Computed values

Calculations on ZrTl$_4$O$_4$ in I$\bar{4}$, tetragonal with r2SCAN+rVV10 yield a net magnetic moment of 0.00 μB/formula unit.
With r2SCAN+U, we obtain for Ni$_2$Ba$_3$O$_5$ in Immm, orthorhombic a net moment of 0.00 μB/formula unit.
Calculations on Zr$_4$U$_4$P$_7$ in R3m, rhombohedral with r²SCAN yield a magnetic moment of 0.00 μB/formula unit.
With revTPSS, we obtain for MoV$_2$O$_6$ in P$\bar{3}$1m, trigonal (remark: another spin order may be lower) a magnetic moment of 4.00 μB/formula unit.
With PBEsol, we obtain for Ag$_7$Fe in I4/mmm, tetragonal a total moment μ$_{tot}$ of 0.00 μB per formula unit.
Calculations on SmVO3 in Pnma with HSEsol (remark: other calculations of this phase find no net moment) yield a magnetic moment of 7.0 μB per formula unit.
With r2SCAN+rVV10, we obtain for ZrBaO$_3$ in Imma, orthorhombic a magnetic moment per formula unit of 0.00 μB.
Calculations on KCs$_3$Se$_4$ in Immm, orthorhombic with r2SCAN+rVV10 yield a magnetic moment of 0.00 μB/formula unit.
With r2SCANh, we obtain for Zn$_{15}$Ba$_8$GeO$_{24}$ in Fmm2, orthorhombic a net magnetic moment of 0.00 μB per formula unit.
Calculations on Ag$_3$Ca$_4$F$_{12}$ in Im$\bar{3}$, cubic with r²SCAN yield a total spin moment of 1.00 μB/formula unit.
With r²SCAN, we obtain for Co$_6$Zr$_2$C in Fm$\bar{3}$m, cubic a magnetic moment of 1.99 μB/formula unit.
With rSCAN, we obtain for Hf6VSiC4 in P-6m2 (remark: another spin order may be lower) a magnetic moment per formula unit of 1.40 μB.
Calculations on CrClBr2 in C2/m with LAK yield a total magnetic moment of 3.0 μB/formula unit.
With r2SCAN+rVV10, we obtain for PdCs$_3$Sb in I$\bar{4}$3m, cubic a total magnetic moment of 0.00 μB/formula unit.
With revTPSS, we obtain for CoPt$_2$Fe$_2$Mn in P4/mmm, tetragonal (remark: another spin order may be lower) a magnetic moment of 12.45 μB/formula unit.
Calculations on MoGaAs in Fdd2 with r²SCAN yield a net magnetic moment of 0.00 μB/formula unit.
Calculations on GaCo$_4$Sc$_5$ in P4/mmm, tetragonal with optB88-vdW (remark: other calculations of this phase find no net moment) yield a net moment of 0.51 μB/formula unit.
Calculations on NaCaYF6 in P3 with r²SCAN yield a total magnetic moment per formula unit of 0.00 μB.
With r2SCAN+rVV10, we obtain for half-Heusler RhThSb a magnetic moment of 0.00 μB per formula unit.
With r²SCAN, we obtain for rock salt ZrC in Fm$\bar{3}$m, cubic a magnetic moment of 0.00 μB per formula unit.
Calculations on Fe$_2$Sb$_2$O$_5$C$_2$F$_{14}$ in P1, triclinic with r2SCAN+U+rVV10 yield a magnetic moment of 0.00 μB/formula unit.
Calculations on Y2MnSbO7 in C2/m with r²SCAN yield a magnetic moment of 0.00 μB/formula unit.
Calculations on CrTlBF$_6$ in P1, triclinic with PBEsol (remark: another spin order may be lower) yield a net magnetic moment of 4.00 μB per formula unit.
With r²SCAN, we obtain for CdIrLiH$_6$ in F$\bar{4}$3m, cubic a magnetic moment per formula unit of 0.00 μB.
Calculations on MgLi$_4$S$_3$ in P$\bar{4}$3m, cubic with r2SCAN+rVV10 yield a net magnetic moment of 0.00 μB/formula unit.
Calculations on Nd3Te4 in I-43d with rev-vdW-DF2 (remark: 4f moments left out) yield a total magnetic moment of 0.00 μB per formula unit.
With r²SCAN, we obtain for Sc$_{10}$CsTe$_{12}$ in P2/m, monoclinic a total spin moment per formula unit of 0.00 μB.
With r²SCAN, we obtain for Co$_2$Nb$_2$TaZr in Fmm2, orthorhombic a net moment per formula unit of 0.00 μB.
With r²SCAN, we obtain for C15 ZrMo2 in Fd-3m a magnetic moment of 0.00 μB per formula unit.
Calculations on SnTc$_2$Pa in Fm$\bar{3}$m, cubic with r²SCAN yield a net magnetic moment of 0.00 μB per formula unit.
With r²SCAN, we obtain for Ti$_{10}$ZrHf in P$\bar{6}$m2, hexagonal a total magnetic moment per formula unit of 0.00 μB.
With PBE, we obtain for GaCu$_2$Ag$_3$Fe$_2$ in Pmmm, orthorhombic (remark: another spin order may be lower) a total moment μ$_{tot}$ of 4.99 μB per formula unit.